compound	symmetry	theory	remark	net moment [μB per atom]	experimental value
Ca₂MnAu₄Ga₃	P-4m2, #115	r²SCAN	-	0.00	-
CoNi	P-6m2	PBEsol	-	1.16	CoNi (Fm-3m): saturation moment per atom 1.2 μB (extrapolated to 0 K and infinite field, magnetic induction)
YCo4P2	P42/mnm	r²SCAN	-	0.80	-
TmScS₃	Pnma, #62	r²SCAN	4f moments left out	0.00	-
Sr₂Zr₃O₈	C2/m, #12	r²SCAN	-	0.00	-
Sr3Bi2O	Pbam	r²SCAN+rVV10	-	0.00	-
BaSr₂CaNi	P4/mmm, #123	r²SCAN	-	0.00	-
K₂Ca₆Si₄O₁₅	P2/c, #13	r²SCAN	-	0.00	-
Tl₂BaUCl₈	Pmmm, #47	r²SCAN+rVV10	-	0.17	-
Na₂ScPaTe₄	P2/m, #10	r²SCAN+rVV10	-	0.00	-
Ti₅Nb₂Co₂Pd	P4/mbm, #127	r²SCAN	-	0.00	-
SrScSb	P4/nmm, #129	r²SCAN+rVV10	-	0.58	-
Ca₂CoIrO₆	P-1, #2	r²SCAN+U	-	0.00	-
Fe2TiO4	Imma	vdW-DF-cx	-	0.03	Fe2TiO4 (spinel, Fd-3m): saturation moment per atom 0.0514 μB
barium titanium trisulfide	Pnma, #62	r²SCANh	-	0.00	-
Rh₂VTe₂	Pbam, #55	r²SCAN+rVV10	-	0.00	-
BaMo₂(PO₄)₃	R-3c, #167	r²SCAN+U	-	0.28	-
Ca₆Co₃FeO₁₂	C2, #5	r²SCAN+U	-	0.00	-
CsRuOsO6	Imma	r²SCAN	-	0.00	-
Nb₃Co₈Al	Pmmm, #47	r²SCAN	doubtful	0.11	-
CuCo₄InTe₈	F-43m, #216	r²SCAN	-	0.00	-
C3H7MnNO6	Pna21	r²SCAN+U+rVV10	-	0.00	-
ScNiRh₄Ga₂	P4/mmm, #123	r²SCAN	-	0.00	-
Ba₃Ni₂SeO₉	P3m1, #156	r²SCAN+U	-	0.00	-